| Crystal | Theory | Remark | Result |
|---|---|---|---|
| Al(111) (Fm-3m) grown on HfB2(0001) (P6/mmm), coincidence cell 2 | r2SCAN+rVV10 | - | work of separation 3.73 J/m²; shortest distance across 2.71 Å; contact potential -0.682 eV |
| La2Pd2O5(110) (P4_2/m) grown on NiF2(101) (P4_2/mnm) | r2SCAN+rVV10 | - | work of separation 1.43 J/m²; shortest distance across 1.96 Å; interface dipole -1.46 eV |
| Ru(0001) (P6_3/mmc) grown on Ti5Si4(001) (P4_12_12) | r2SCAN+rVV10 | - | work of separation 4.28 J/m²; shortest distance across 2.27 Å; contact potential 0.809 eV |
| Zn(0001)/B-terminated W2B(001) (CuAl2 type) stack | r2SCAN+rVV10 | - | work of separation 2.09 J/m²; work of adhesion (at most twice the metal's surface energy) 1.15 J/m²; contact angle 0 degrees; spacing 1.59 Å |
| I4/mcm Zr2Ni(110) on Pmc21 AlGaN2(010) [wurtzite (10-10)] | r2SCAN+rVV10 | this method failed a lab check: work of separation | work of separation 3.11 J/m² |
| Cr(110) (Im-3m) grown on HfO2(110) (Pca2_1) | r2SCAN+rVV10 | this method failed a lab check: work of separation | work of separation 2.40 J/m² |
| Ca(OH)2 homobilayer | r2SCAN+rVV10 | - | work of separation 0.450 J/m²; shear stiffness 30.6 GPa/nm; gap between the layers' outermost nuclei 0.557 Å |
| AlP(100) (F-43m) grown on SrWO4(001) (I4_1/a) | r2SCAN+rVV10 | - | work of separation 1.55 J/m²; shortest distance across 1.84 Å; interface dipole 1.49 eV |
| I41/amd YSi2(001) on P-3m1 BaMg2As2(10-11) | r2SCAN+rVV10 | this method failed a lab check: work of separation | work of separation 0.80 J/m² |
| PbSe(111) (Fm-3m) grown on GeSb2Te4(0001) (R-3m) | r2SCAN+rVV10 | - | work of separation 0.354 J/m²; shortest distance across 3.46 Å; interface dipole -0.217 eV |
| SiSe2(010) (Ibam) grown on RbSmO2(0001) (R-3m) | r2SCAN+rVV10 | - | work of separation 0.182 J/m²; shortest distance across 3.67 Å; interface dipole 1.99 eV |
| AgCl(100) (Fm-3m) grown on Zn3P2(100) (P4_2/nmc), coincidence cell 2 | r2SCAN+rVV10 | - | work of separation 1.01 J/m²; shortest distance across 2.34 Å; interface dipole -0.272 eV |
| Cu2SnTe3(010) (Imm2) grown on MgO(100) (Fm-3m) | r2SCAN+rVV10 | this method failed a lab check: work of separation | work of separation 0.311 J/m² |
| Li2Te(111) (Fm-3m) grown on Na2Te(111) (Fm-3m) | r2SCAN+rVV10 | - | work of separation 0.323 J/m²; shortest distance across 2.93 Å; interface dipole -0.181 eV |
| TiN(001)/ZnO(10−10) (wurtzite type) stack | r2SCAN+rVV10 | this method failed a lab check: a work of adhesion's change between two substrates | work of separation 1.33 J/m²; work of adhesion (at most twice the metal's surface energy) 1.33 J/m²; contact angle 105 degrees |
| PtSn(10-10) (P6_3/mmc) grown on NdPdBi(110) (F-43m) | r2SCAN+rVV10 | this method failed a lab check: work of separation | work of separation 1.51 J/m² |
| LiC(011) (Immm) grown on Cu2GeS3(010) (Cc) | r2SCAN+rVV10 | - | work of separation 0.891 J/m²; shortest distance across 1.92 Å; interface dipole -2.59 eV |
| Au(111)/N-terminated Ta2N(0001) (ε-Fe2N type) stack | r2SCAN+rVV10 | - | work of separation 1.28 J/m²; work of adhesion (at most twice the metal's surface energy) 1.28 J/m²; contact angle 87.5 degrees; spacing 1.92 Å |
| CsPbBr3(100) (Pm-3m) grown on GaAs(100) (F-43m), coincidence cell 2 | r2SCAN+rVV10 | - | work of separation 0.605 J/m²; shortest distance across 2.64 Å; interface dipole -0.483 eV |
| K3OI(100) (Pm-3m) grown on Si(110) (Fd-3m), coincidence cell 3 | r2SCAN+rVV10 | - | work of separation 1.99 J/m²; shortest distance across 1.67 Å; interface dipole -4.72 eV |
| Cd(0001)/Ti-terminated Ti2GaC(0001) (211 MAX type) stack | r2SCAN+rVV10 | - | work of separation 3.10 J/m²; work of adhesion (at most twice the metal's surface energy) 0.92 J/m²; contact angle 0 degrees; spacing 2.42 Å |
| Ag(111) on YTaO4(−111) (M′-fergusonite structure) | r2SCAN+rVV10 | this method failed a lab check: a work of adhesion's change between two substrates | work of separation 0.580 J/m²; work of adhesion (at most twice the metal's surface energy) 0.584 J/m²; contact angle 122 degrees |
| ZrB12(111) (Fm-3m) grown on TaRu(111) (P4/mmm) | r2SCAN+rVV10 | - | work of separation 5.40 J/m²; shortest distance across 2.05 Å; contact potential 1.56 eV |
| Fm-3m PbSe(110) on I4/mmm Bi2O2Te(103) | r2SCAN+rVV10 | - | work of separation 0.618 J/m²; shortest distance across 2.36 Å |